First-principles data

We ran optB86b-vdW on Pb2GeSi2 in R-3m, #166 (lattice parameters set to Sn2GeSi2 values) (remark: doubtful: a control may not isolate what it is meant to, or may not be quite as described) and found that its D(E) averaged from about 0.2 eV below to about 0.2 eV above E_F is 0.275 states/eV per atom.